{"compound": "Ba6Ni2O9", "space_group": "I4/m", "method": "r2SCAN+U", "magnetic moment per atom [μ_B/atom]": 0.00}
{"compound": "hexagonal platinum monogermanide (PtGe)", "space_group": "P63/mmc", "system": "with the lattice vectors of PtSn", "method": "PET-MAD-S 1.6 (machine-learned potential)", "remark": "without LO-TO splitting", "highest-frequency Γ mode without LO–TO splitting [1/cm]": 164}
{"compound": "monoclinic NbO2(ClO2)", "space_group": "P21", "method": "r2SCAN, of the electrons alone, at long wavelengths", "optical anisotropy Δn": 0.353, "refractive index": 2.150}
{"compound": "Cs2NaYbBr6", "space_group": "Fm-3m", "method": "DFT-r2SCAN", "mass density [g/cm^3]": 4.36, "signed distance to the hull of all other phases (positive above) [meV/atom]": -14, "atomisation energy per atom [eV per atom]": 3.24}
{"compound": "BHS2", "space_group": "Cc", "method": "DFT-r2SCAN", "magnetic moment per atom [μ_B/atom]": 0.00}
{"compound": "hexagonal YbAuHg", "space_group": "P-62m", "method": "PET-OMat, quasi-harmonic to first order, on a structure that the potential relaxed and DFT didn't", "linear thermal expansion coefficient along the a axis at 300 K from a machine-learning potential [ppm/°C]": 7.2, "MLIP-predicted axial thermal expansion coefficient αb at 300 K [ppm/°C]": 7.2, "axial thermal expansivity (1/c)(dc/dT) at 300 K from an ML potential [ppm/°C]": 45.2}
{"compound": "NaMnO2", "space_group": "P21/c", "method": "r2SCAN+U", "mass density [g/cm^3]": 4.10, "observed": "NaMnO2 (β, Pmmn): density = 4.2 g/cm³"}
{"compound": "AgBiFe2O5", "space_group": "P4/mmm", "method": "r2SCAN+rVV10", "atomic volume [Å^3/atom]": 12.5}